DFT results

Calculations on a disordered solid solution of Zr0.926Te0.074Se2 [P-3m1] with HSE06 yield a least direct gap at the points calculated of 1.95 eV and a theoretical gap bowing of -0.26 eV.